Crystal & Symmetry & Method & K_0 [GPa] \\
\hline
Ag1 Au1 O2 & P2₁/c, no. 14 & r²SCAN & 79 \\